Calculated properties

[DFT-r2SCAN] Zn3Na2F8 (C2/m, #12): average Bader volume of Na = 8.7 Å^3, average Bader volume of Zn = 8.7 Å^3, average Bader volume of F = 15.3 Å^3
[DFT-r2SCAN] InPdTiMg (P4mm, #99): average Bader volume of Mg = 6.4 Å^3, average Bader volume of Ti = 12.1 Å^3, average Bader volume of Pd = 25.6 Å^3, average Bader volume of In = 28.6 Å^3
[DFT-r2SCAN] ZnNi4La2Sb3 (P-4m2, #115): average Bader volume of La = 21.7 Å^3, average Bader volume of Ni = 15.4 Å^3, average Bader volume of Zn = 15.9 Å^3, average Bader volume of Sb = 24.1 Å^3
[DFT-r2SCAN] BaSr2Pt7B2 (R-3m): average Bader volume of Ba = 20.1 Å^3, average Bader volume of Sr = 17.4 Å^3, average Bader volume of Pt = 20.8 Å^3, average Bader volume of B = 6.6 Å^3
[DFT-r2SCAN] CuPd8Ca3 (R3m, #160): average Bader volume of Ca = 13.2 Å^3, average Bader volume of Pd = 20.1 Å^3, average Bader volume of Cu = 16.7 Å^3
[DFT-r2SCAN] GaAu3Cu (P-1, #2): average Bader volume of Cu = 11.3 Å^3, average Bader volume of Au = 18.7 Å^3, average Bader volume of Ga = 11.9 Å^3
[DFT-r2SCAN] Ca4IrPd (C2/c): average Bader volume of Ca = 17.8 Å^3, average Bader volume of Ir = 40.3 Å^3, average Bader volume of Pd = 52.2 Å^3
[DFT-r2SCAN] Ba6Fe25S27 (P-4m2): average Bader volume of Ba = 25.9 Å^3, average Bader volume of Fe = 12.1 Å^3, average Bader volume of S = 24.5 Å^3
[DFT-r2SCAN] HfNb (P4/nmm): average Bader volume of Hf = 20.1 Å^3, average Bader volume of Nb = 20.1 Å^3
[DFT-r2SCAN] AlNi2La2 (P4/mbm, #127): average Bader volume of La = 22.2 Å^3, average Bader volume of Ni = 19.5 Å^3, average Bader volume of Al = 23.0 Å^3
[r2SCAN+rVV10] PaRb2Br4Cl2 (C2/m, #12): average Bader volume of Rb = 29.6 Å^3, average Bader volume of Pa = 20.1 Å^3, average Bader volume of Br = 39.6 Å^3, average Bader volume of Cl = 33.2 Å^3
[r2SCAN+rVV10] C14H10F4N2O4 (P-1, #2): average Bader volume of C = 8.1 Å^3, average Bader volume of H = 5.0 Å^3, average Bader volume of O = 16.6 Å^3, average Bader volume of N = 13.9 Å^3, average Bader volume of F = 15.0 Å^3
[r2SCAN+rVV10] Na3AsSe3 (P213, #198): average Bader volume of Na = 9.8 Å^3, average Bader volume of As = 23.6 Å^3, average Bader volume of Se = 39.4 Å^3
[r2SCAN+rVV10] MgI2·H2O (Pnma): average Bader volume of Mg = 6.1 Å^3, average Bader volume of O = 19.5 Å^3, average Bader volume of H = 2.4 Å^3, average Bader volume of I = 48.5 Å^3
[r2SCAN+rVV10] Ba7Sb3O2 (I4/mmm, #139): average Bader volume of Ba = 29.0 Å^3, average Bader volume of Sb = 57.0 Å^3, average Bader volume of O = 16.2 Å^3
[DFT-r2SCAN] Ru5MnTi4 (P4/mmm, #123): average Bader volume of Ti = 9.0 Å^3, average Bader volume of Mn = 11.0 Å^3, average Bader volume of Ru = 19.2 Å^3
[DFT-r2SCAN] TlLiNaF5 (C2/c, #15): average Bader volume of Na = 9.5 Å^3, average Bader volume of Li = 3.0 Å^3, average Bader volume of Tl = 15.1 Å^3, average Bader volume of F = 17.5 Å^3
[DFT-r2SCAN] RhAgS2 (P21/m, #11): average Bader volume of Ag = 24.6 Å^3, average Bader volume of Rh = 13.9 Å^3, average Bader volume of S = 19.4 Å^3
[r2SCAN+U+rVV10] Cu(NH3)2Cl2 (Cmcm): average Bader volume of Cu = 10.7 Å^3, average Bader volume of N = 14.2 Å^3, average Bader volume of H = 3.3 Å^3, average Bader volume of Cl = 28.1 Å^3
[r2SCAN+rVV10] CsAs4O6Br (P6/mmm, #191): average Bader volume of Cs = 35.0 Å^3, average Bader volume of As = 15.7 Å^3, average Bader volume of O = 15.4 Å^3, average Bader volume of Br = 36.1 Å^3
[r2SCAN+rVV10] AgPd3Ba2Sb4 (P-4m2, #115): average Bader volume of Ba = 26.0 Å^3, average Bader volume of Pd = 22.3 Å^3, average Bader volume of Ag = 21.1 Å^3, average Bader volume of Sb = 26.7 Å^3
[DFT-r2SCAN] Al2Zn6Ba (P4/mmm, #123): average Bader volume of Ba = 26.1 Å^3, average Bader volume of Zn = 18.0 Å^3, average Bader volume of Al = 17.5 Å^3
[r2SCAN+rVV10] C12H18CdN2O6 (C2/c, #15): average Bader volume of N = 11.8 Å^3, average Bader volume of H = 5.7 Å^3, average Bader volume of Cd = 15.4 Å^3, average Bader volume of C = 7.6 Å^3, average Bader volume of O = 15.7 Å^3
[DFT-r2SCAN] AlCo2Ca2C (Immm, #71): average Bader volume of Ca = 14.3 Å^3, average Bader volume of Co = 24.1 Å^3, average Bader volume of Al = 15.0 Å^3, average Bader volume of C = 16.3 Å^3